Computed values

NiAl3SiN5 in P-42_1m by DFT-r2SCAN => mass density 3.93 g/cm³, signed distance to the hull of all other phases (positive above) 55 meV/atom, cohesive energy 5.63 eV per atom
La2MoO6 in I4_1/acd by r2SCAN+U => mass density 5.78 g/cm³, signed distance to the hull of all other phases (positive above) -53 meV/atom
ordered Cd0.375Zn0.625Br2 in C2 by DFT-r2SCAN => mass density 4.11 g/cm³, signed distance to the hull of all other phases (positive above) 26 meV/atom, cohesive energy 2.35 eV per atom
HfNbO4 in I4_1md by DFT-r2SCAN => mass density 7.54 g/cm³, signed distance to the hull of all other phases (positive above) 89 meV/atom, cohesive energy 7.24 eV per atom